Simulation summary

According to DFT (r2SCAN), V$_2$RhAl$_2$ (I4/mmm) has a Re(ε) at 633 nm of 6.5 and an imaginary part of the dielectric function at 633 nm of 20.